Calculated properties

HSE06 run on K2In2SiGe3O12 (P1) finished: KInGe2O6–KInSi2O6 mixing energy (C2/c endmembers as reference) = 2.538 meV atom⁻¹